DFT results

Calculations on Ba4LaCrTi4O15 (Cmmm) with r2SCAN+U yield a ΔE_hull of 8 meV atom⁻¹ and a density of 6.20 g/cm^3.

With r2SCAN+rVV10, we obtain for cesium bromodiiodide (Pnma) a ΔE_hull of 0.0 meV atom⁻¹, an E_coh per atom of 2.35 eV/atom, a density of 4.55 g/cm^3 and a DFT+SOC formation energy of -1.055 eV/atom.

Calculations on C22H28MnN6O10S2 (P-1) with r2SCAN+rVV10 yield a ΔE_hull of 178 meV atom⁻¹, an E_coh per atom of 4.78 eV/atom and a density of 1.64 g/cm^3.

With r²SCAN, we obtain for CsN3S2O4 (P21/c) a ΔE_hull of 306 meV atom⁻¹, an E_coh per atom of 4.00 eV/atom and a density of 2.72 g/cm^3.

Calculations on CeMgInBr6 (P-31c) with r2SCAN+U yield a ΔE_hull of 42 meV atom⁻¹ and a density of 3.89 g/cm^3.

With r2SCAN+U, we obtain for NbV2O6 (P1) a ΔE_hull of 69 meV atom⁻¹ and a density of 4.69 g/cm^3.

Calculations on K3Y2CrSe6 (C2/m) with r2SCAN+rVV10 yield a ΔE_hull of 43 meV atom⁻¹, an E_coh per atom of 4.32 eV/atom and a density of 4.23 g/cm^3.

With r²SCAN, we obtain for gittinsite (CaZrSi2O7) a ΔE_hull of 9 meV atom⁻¹, an E_coh per atom of 6.71 eV/atom and a density of 3.64 g/cm^3. When it is measured, the density is 3.63 g/cm³ (gittinsite).

With r²SCAN, we obtain for Hf2NiPdSn2 (Pm) a ΔE_hull of 12 meV atom⁻¹, an E_coh per atom of 5.38 eV/atom, a density of 10.56 g/cm^3 and a DFT+SOC formation energy of -0.714 eV/atom.

Calculations on SnGe6Se8 (R-3) with r2SCAN+rVV10 yield a ΔE_hull of 85 meV atom⁻¹, an E_coh per atom of 3.50 eV/atom, a density of 5.07 g/cm^3 and a DFT+SOC formation energy of -0.198 eV/atom.

Calculations on Cs2ThBr4Cl2 (C2/m) with r2SCAN+rVV10 yield a ΔE_hull of 6 meV atom⁻¹, an E_coh per atom of 4.07 eV/atom, a density of 4.54 g/cm^3 and a DFT+SOC formation energy of -2.241 eV/atom.

Calculations on C5H8Cl3MnNO (P21/c) with r2SCAN+rVV10 yield a ΔE_hull of 130 meV atom⁻¹, an E_coh per atom of 4.37 eV/atom and a density of 1.88 g/cm^3.

With r2SCAN+rVV10, we obtain for NdSmBr5 (P21/m) (remark: 4f levels left out) a ΔE_hull of 0.0 meV atom⁻¹, a density of 5.46 g/cm^3 and a net magnetisation without the 4f contribution of 0.00 μB per formula unit.

With r2SCAN+rVV10, we obtain for Rb4HCl2F (P2/m) a ΔE_hull of 27 meV atom⁻¹, an E_coh per atom of 3.06 eV/atom and a density of 3.10 g/cm^3.

With r²SCAN, we obtain for RbLiLu2O4 (Cmcm) a ΔE_hull of 0.0 meV atom⁻¹, an E_coh per atom of 5.86 eV/atom and a density of 7.64 g/cm^3.

With r²SCAN, we obtain for K2Ba2NpO6 (C2/m) a ΔE_hull of 46 meV atom⁻¹, an E_coh per atom of 5.21 eV/atom, a density of 4.88 g/cm^3 and a DFT+SOC formation energy of -2.764 eV/atom.

Calculations on C34H26 (P-1) with r2SCAN+rVV10 yield a ΔE_hull of 163 meV atom⁻¹, an E_coh per atom of 5.36 eV/atom and a density of 1.29 g/cm^3.

Calculations on RaSr3Sn4O12 (Amm2) with r²SCAN yield a ΔE_hull of 17 meV atom⁻¹, an E_coh per atom of 5.13 eV/atom, a density of 7.04 g/cm^3 and a DFT+SOC formation energy of -2.430 eV/atom.

With r2SCAN+rVV10, we obtain for monoclinic Pb3(PO4)2 (C2/c) a ΔE_hull of 0.0 meV atom⁻¹, an E_coh per atom of 5.13 eV/atom, a density of 7.56 g/cm^3 and a DFT+SOC formation energy of -2.029 eV/atom. In the lab, Pb3(PO4)2 (C2/c) shows a density of 7.38 g/cm³ (low-temperature monoclinic, single crystal, directly measured density) and a formation enthalpy of -620.3 kcal/mol (single crystal, 298 K).

With r2SCAN+rVV10, we obtain for C19H11Cl2N3O2S (P-1) a ΔE_hull of 304 meV atom⁻¹, an E_coh per atom of 5.29 eV/atom and a density of 1.65 g/cm^3.

With r2SCAN+U+rVV10, we obtain for AuCrI4 (C2/c) a ΔE_hull of 92 meV atom⁻¹, a density of 5.28 g/cm^3 and a DFT+SOC formation energy of -0.273 eV/atom.

Calculations on NaNpSeS (R3m) with r2SCAN+rVV10 yield a ΔE_hull of 69 meV atom⁻¹, an E_coh per atom of 4.70 eV/atom, a density of 5.95 g/cm^3 and a DFT+SOC formation energy of -1.644 eV/atom.

Calculations on alpha-Ce(SO4)2·4H2O with r2SCAN+rVV10 (remark: One compound that might be among its lowest competing phases, Ce2(SO4)3·4H2O (space group P2_1/c, with 116 atoms in its primitive cell), went uncalculated, so the energy above the hull may be too low) yield a ΔE_hull of 0.0 meV atom⁻¹.

Calculations on Rb2Ni2CoS4 (Fmmm) with r²SCAN yield a ΔE_hull of 24 meV atom⁻¹, an E_coh per atom of 3.88 eV/atom and a density of 3.92 g/cm^3.